DFT results

At the DFT-r2SCAN level, NbOsIr (I4₁/amd, #141) (along: 0 0 1) shows an ideal tensile strength along the c axis of 43.2 GPa and a tensile strain at maximum stress of 18 %.